Calculated properties

| crystal | space group | functional | reflection dip wavelength λ$_{dip}$ [nm] | reflectance at the dip [%] |
|---|---|---|---|---|
| orthorhombic ZrPtAu | Cmcm | r2SCAN | 680 | 40 |
| YCo2Si2 | I4/mmm | r2SCAN | 500 | 38 |
| cubic MgTaRu$_2$ | Fm$\bar{3}$m | r2SCAN | 520 | 47 |